AgCuZrTe3 (space group C2/m) by HSE06 + SOC -> electrical conductivity divided by relaxation time (undoped, third-best conducting axis, 300 K) 2.8e-05 ×10¹⁸ per Ω m s, electrical conductivity divided by relaxation time (undoped, third-best conducting axis, 600 K) 0.013 ×10¹⁸ per Ω m s, electrical conductivity divided by relaxation time (undoped, third-best conducting axis, 900 K) 0.13 ×10¹⁸ per Ω m s
Ba5Bi2O2 (space group C2/m) by r²SCAN + SOC (remark: The undoped crystal's own electrons and holes change the coefficient by 10 μV/K or more up to 10¹⁹ per cm³ at 900 K, and the second set's often at heavier doping and lower temperature too. Those values hang on the gap, and on giving electrons and holes the same relaxation time. r2SCAN usually makes a gap too narrow. HSE06 gives these bands a gap of 1.11 eV) -> intrinsic σ/τ along the most conductive axis at 600 K 0.0012 ×10¹⁸ per Ω m s, intrinsic σ/τ along the most conductive axis at 900 K 0.041 ×10¹⁸ per Ω m s, undoped σ/τ along the second-best conducting axis at 600 K 0.00082 ×10¹⁸ per Ω m s, undoped σ/τ along the second-best conducting axis at 900 K 0.034 ×10¹⁸ per Ω m s, electrical conductivity divided by relaxation time (undoped, third-best conducting axis, 600 K) 0.00031 ×10¹⁸ per Ω m s, electrical conductivity divided by relaxation time (undoped, third-best conducting axis, 900 K) 0.013 ×10¹⁸ per Ω m s
SrZn2P2 (space group P-3m1) by HSE06 + SOC -> σ/τ at zero doping and T = 900 K 0.0014 ×10¹⁸ per Ω m s
CaAg₂SiTe₄ (space group I-42m, No. 121) by HSE06 + SOC -> undoped electrical conductivity over relaxation time along the a axis at 900 K 4.8e-05 ×10¹⁸ per Ω m s, σcc/τ at zero doping and T = 900 K 4.9e-05 ×10¹⁸ per Ω m s
Ba₂YInSe₅ (space group Cmc2₁, No. 36) by r²SCAN + SOC -> σ/τ at zero doping and T = 900 K 0.00044 ×10¹⁸ per Ω m s
Zr₂TiSe₆ (space group C2/m, No. 12) by HSE06 + SOC -> electrical conductivity divided by relaxation time (undoped, third-best conducting axis, 300 K) 0.00010 ×10¹⁸ per Ω m s, electrical conductivity divided by relaxation time (undoped, third-best conducting axis, 600 K) 0.038 ×10¹⁸ per Ω m s, electrical conductivity divided by relaxation time (undoped, third-best conducting axis, 900 K) 0.37 ×10¹⁸ per Ω m s
ZnPt3O6 (space group Cmmm) by r²SCAN + SOC (remark: The undoped crystal's own electrons and holes change the coefficient by 10 μV/K or more up to 10¹⁹ per cm³ at 600 K and up to 10²⁰ at 900 K, and the second set's often at heavier doping and lower temperature too. Those values hang on the gap, and on giving electrons and holes the same relaxation time. r2SCAN usually makes a gap too narrow. HSE06 gives these bands a gap of 1.12 eV) -> σ/τ at zero doping and T = 300 K 0.0011 ×10¹⁸ per Ω m s, σ/τ at zero doping and T = 600 K 0.31 ×10¹⁸ per Ω m s, σ/τ at zero doping and T = 900 K 2.3 ×10¹⁸ per Ω m s
ordered CuGaTe₀.₅S₁.₅ (space group C2, No. 5) by HSE06 + SOC -> σ/τ at zero doping and T = 900 K 0.00010 ×10¹⁸ per Ω m s
MgSb₂Se₄ (space group C2/m, No. 12) by HSE06 + SOC -> σ/τ at zero doping and T = 600 K 3.5e-05 ×10¹⁸ per Ω m s, σ/τ at zero doping and T = 900 K 0.0032 ×10¹⁸ per Ω m s
ZrPtGe (space group Pnma, No. 62) by HSE06 + SOC -> undoped electrical conductivity over relaxation time along the a axis at 300 K 15 ×10¹⁸ per Ω m s, undoped electrical conductivity over relaxation time along the a axis at 600 K 16 ×10¹⁸ per Ω m s, undoped electrical conductivity over relaxation time along the a axis at 900 K 18 ×10¹⁸ per Ω m s, relaxation-time-normalized electrical conductivity of the undoped crystal parallel to the b axis at 300 K 26 ×10¹⁸ per Ω m s, relaxation-time-normalized electrical conductivity of the undoped crystal parallel to the b axis at 600 K 31 ×10¹⁸ per Ω m s, relaxation-time-normalized electrical conductivity of the undoped crystal parallel to the b axis at 900 K 38 ×10¹⁸ per Ω m s
Sr₂Bi (space group I4/mmm, No. 139) by HSE06 + SOC -> σ/τ at zero doping and T = 300 K 7.4 ×10¹⁸ per Ω m s, σ/τ at zero doping and T = 600 K 12 ×10¹⁸ per Ω m s, σ/τ at zero doping and T = 900 K 15 ×10¹⁸ per Ω m s
NaCdSb (space group Pnma, No. 62) by HSE06 + SOC -> undoped electrical conductivity over relaxation time along the a axis at 300 K 0.00014 ×10¹⁸ per Ω m s, undoped electrical conductivity over relaxation time along the a axis at 600 K 0.027 ×10¹⁸ per Ω m s, undoped electrical conductivity over relaxation time along the a axis at 900 K 0.22 ×10¹⁸ per Ω m s, relaxation-time-normalized electrical conductivity of the undoped crystal parallel to the b axis at 300 K 0.00039 ×10¹⁸ per Ω m s, relaxation-time-normalized electrical conductivity of the undoped crystal parallel to the b axis at 600 K 0.083 ×10¹⁸ per Ω m s, relaxation-time-normalized electrical conductivity of the undoped crystal parallel to the b axis at 900 K 0.64 ×10¹⁸ per Ω m s
cubic perovskite silver metaniobate by r²SCAN + SOC -> σ/τ at zero doping and T = 900 K 0.00066 ×10¹⁸ per Ω m s
cubic perovskite CsYbF3 (space group Pm-3m) by r²SCAN + SOC (remark: The undoped crystal's own electrons and holes change the coefficient by 10 μV/K or more up to 10²¹ per cm³ at 300 K, up to 10²¹ at 600 K and up to 10²¹ at 900 K, and the second set's often at heavier doping and lower temperature too. Those values, of which some even have their sign reversed, hang on the gap, and on giving electrons and holes the same relaxation time. r2SCAN can close a real gap. HSE06 gives these bands a gap of 1.18 eV; The holes are so heavy that they may hop rather than move in bands, which the calculation assumes) -> σ/τ at zero doping and T = 300 K 33 ×10¹⁸ per Ω m s, σ/τ at zero doping and T = 600 K 45 ×10¹⁸ per Ω m s, σ/τ at zero doping and T = 900 K 55 ×10¹⁸ per Ω m s
stannic sulfide (space group Fd-3m, No. 227) by r²SCAN + SOC -> σ/τ at zero doping and T = 900 K 0.0024 ×10¹⁸ per Ω m s
TlTmSe₂ (space group R-3m, No. 166) by r²SCAN + SOC -> σ/τ at zero doping and T = 900 K 0.0044 ×10¹⁸ per Ω m s
CaZn₃O₄ (space group Amm2, No. 38) by r²SCAN + SOC -> undoped electrical conductivity over relaxation time along the a axis at 900 K 0.00036 ×10¹⁸ per Ω m s, relaxation-time-normalized electrical conductivity of the undoped crystal parallel to the b axis at 900 K 0.00033 ×10¹⁸ per Ω m s, σcc/τ at zero doping and T = 900 K 0.00033 ×10¹⁸ per Ω m s
AgAlSnS₄ (space group Imma, No. 74) by HSE06 + SOC -> σ/τ at zero doping and T = 900 K 0.0020 ×10¹⁸ per Ω m s
TaCoSi (space group Pnma) by HSE06 + SOC -> undoped electrical conductivity over relaxation time along the a axis at 300 K 41 ×10¹⁸ per Ω m s, undoped electrical conductivity over relaxation time along the a axis at 600 K 43 ×10¹⁸ per Ω m s, undoped electrical conductivity over relaxation time along the a axis at 900 K 45 ×10¹⁸ per Ω m s, relaxation-time-normalized electrical conductivity of the undoped crystal parallel to the b axis at 300 K 78 ×10¹⁸ per Ω m s, relaxation-time-normalized electrical conductivity of the undoped crystal parallel to the b axis at 600 K 84 ×10¹⁸ per Ω m s, relaxation-time-normalized electrical conductivity of the undoped crystal parallel to the b axis at 900 K 91 ×10¹⁸ per Ω m s
SrAgScS₃ (space group P2₁/m, No. 11) by HSE06 + SOC -> intrinsic σ/τ along the most conductive axis at 900 K 0.00050 ×10¹⁸ per Ω m s, undoped σ/τ along the second-best conducting axis at 900 K 0.00027 ×10¹⁸ per Ω m s, electrical conductivity divided by relaxation time (undoped, third-best conducting axis, 900 K) 4.7e-05 ×10¹⁸ per Ω m s
Ag₂ZnSiTe₄ (space group I-42m, No. 121) by HSE06 + SOC -> σ/τ at zero doping and T = 600 K 0.0015 ×10¹⁸ per Ω m s, σ/τ at zero doping and T = 900 K 0.037 ×10¹⁸ per Ω m s
alpha-niobium(IV) oxide by r²SCAN + SOC (remark: The undoped crystal's own electrons and holes change the coefficient by 10 μV/K or more up to 10¹⁹ per cm³ at 600 K and up to 10²⁰ at 900 K, and the second set's often at heavier doping and lower temperature too. Those values, of which some even have their sign reversed, hang on the gap, and on giving electrons and holes the same relaxation time. r2SCAN usually makes a gap too narrow. HSE06 gives these bands a gap of 1.49 eV; The holes are so heavy that they may hop rather than move in bands, which the calculation assumes) -> σ/τ at zero doping and T = 600 K 0.015 ×10¹⁸ per Ω m s, σ/τ at zero doping and T = 900 K 0.23 ×10¹⁸ per Ω m s
MgAl2Se4 (space group R-3m) by r²SCAN + SOC -> undoped electrical conductivity over relaxation time along the a axis at 900 K 0.00028 ×10¹⁸ per Ω m s, σcc/τ at zero doping and T = 900 K 8.2e-05 ×10¹⁸ per Ω m s
ordered GeSe₀.₂S₀.₈ (space group C2/m, No. 12) by HSE06 + SOC -> intrinsic σ/τ along the most conductive axis at 300 K 0.11 ×10¹⁸ per Ω m s, intrinsic σ/τ along the most conductive axis at 600 K 1.2 ×10¹⁸ per Ω m s, intrinsic σ/τ along the most conductive axis at 900 K 3.5 ×10¹⁸ per Ω m s, undoped σ/τ along the second-best conducting axis at 300 K 0.10 ×10¹⁸ per Ω m s, undoped σ/τ along the second-best conducting axis at 600 K 1.1 ×10¹⁸ per Ω m s, undoped σ/τ along the second-best conducting axis at 900 K 3.4 ×10¹⁸ per Ω m s